Calculated properties

Crystal  Space group  Theory  Vibrational entropy at 50 K [J/(mol K)]  Vibrational entropy at 100 K [J/(mol K)]  Vibrational entropy at 200 K [J/(mol K)]  Vibrational entropy at 298 K [J/(mol K)]  Vibrational entropy at 600 K [J/(mol K)]  Vibrational entropy at 1000 K [J/(mol K)]  measured
Cd4Te3S  Pmm2  r²SCAN+rVV10  80.0  167.2  286.4  361.6  498.4  600.0  -
bct triiron boride (Fe3B)  -  r²SCAN  3.2  18.8  56.4  87.2  150.8  200.4  -
TbIr2Ge2  P4/nmm  r²SCAN  27.0  73.0  143.0  189.0  274.0  337.0  -
Ca3CuIrO6  C2/c  r²SCAN  13  56  154  235  406  541  -
Ba2MnNbO6  I4/mmm  r²SCAN+U  15  59  151  226  381  504  -
KCr5S8  C2/m  r²SCAN  25  92  241  357  585  760  -
Ca2MnO3  Immm  r²SCAN+U  5.4  27.0  82.8  129.6  225.0  299.4  -
gasparite-(Ce) (cerous arsenate) (CeAsO4)  -  r²SCAN+U  10.8  37.2  88.2  129.0  217.2  289.2  -
NaLaSe2  R-3m  r²SCAN+rVV10  20.4  62.0  122.0  160.0  228.4  279.2  -
Cr2TiS4  C2/m  r²SCAN  7.0  37.1  110.6  169.4  283.5  371.0  -
Gd3Cu3Sb4  I-43d  r²SCAN  51  156  305  400  572  698  -
Y3MnO6  Cmc21  r²SCAN+U  11  45  129  202  356  478  -
Gd6IrO12  R-3  r²SCAN  34  118  289  429  722  956  -
PdSb2O6  P42/mnm  r²SCAN  8.1  36.0  103.5  162.9  296.1  405.0  -
Ta12O29  C2/m  r²SCAN  57  205  541  820  1427  1923  -
modderite (cobalt monoarsenide) (CoAs)  -  r²SCAN  3.2  15.4  40.0  57.6  91.0  116.2  standard entropy = 15.4 cal/(mol K) (CoP type, 298 K)
CuRhGeS4  Imma  r²SCAN  10.5  44.1  117.6  175.0  289.1  375.9  -
RaNb2O6  P21/c  r²SCAN  20.7  58.5  135.0  198.0  333.0  442.8  -
Mg3Mo2Al18  Fd-3m  r²SCAN  23  133  386  580  957  1244  -
Ba2LaSbO6  C2/m  r²SCAN  30  90  191  269  426  549  -
MgNiF5  P21/c  r²SCAN+U  7.7  33.6  93.8  144.9  253.4  339.5  -
CdIn2SiAs4  I-42m  r²SCAN+rVV10  44.0  110.4  214.4  285.6  420.0  520.8  -
MgTi2O4  Imma  r²SCAN+U  3.5  19.6  67.9  114.8  219.1  304.5  -
CsBeCl3  C2/m  r²SCAN+rVV10  34.0  77.0  138.0  180.0  261.5  323.5  -
InTe2Se  P21/m  r²SCAN+rVV10  36.4  83.6  145.2  183.6  252.4  303.2  -
B4C (tetraboron carbide)  Cm  r²SCAN  0.0  1.5  10.5  25.5  77.5  131.0  B4C (hexagonal, R-3m): standard entropy = 27.1 J/(mol K) (298 K)
Co13Pt3  P-6m2  r²SCAN  42  157  366  510  779  981  -
cubic K2Sn2O3  -  r²SCAN  25.2  77.0  161.7  220.5  333.9  421.4  -
Ti7O13  P-1  r²SCAN+U  10  56  192  324  620  862  standard entropy = 356.72 J/(mol K) (298 K)
Ba7Bi(BO3)6  R-3  r²SCAN  93  262  544  752  1197  1571  -
Mn3TiO8  P63mc  r²SCAN+U  5  24  91  162  334  476  -
tetragonal dizinc titanate (Zn2TiO4)  -  r²SCAN  8.4  33.6  90.3  139.3  245.7  331.1  standard entropy = 144.8 J/(mol K) (tetragonal, 298 K)